DFT results

- TiAgIn [C2/m]: PET-OMat-S (machine-learned potential) unit cell volume 228.0 Å³, number of formula units Z 4, volume per atom 19.00 Å³
- Ba2SrAu3O6 [C2/m]: TM unit cell volume 524.8 Å³, number of formula units Z 2
- LaAl3 [Pmmn]: HSE12s unit cell volume (Z = 2) 176.9 Å³
- Ba4Ir2O9 [P-3m1]: r2SCAN unit cell volume (15 atoms) 238.7 Å³, volume per atom 15.91 Å³
- Na3GdMn2O6 [C2/m]: r2SCAN+U+rVV10 unit cell volume (Z = 2) 283.9 Å³
- MgBe3O4 [P21]: r2SCAN unit cell volume (Z = 4) 250.2 Å³
- Ti2SbN [P63/mmc]: r2SCAN unit cell volume (8 atoms) 116.0 Å³
- L12 MnNi3 [Pm-3m]: PBEsol unit cell volume (Z = 1) 43.20 Å³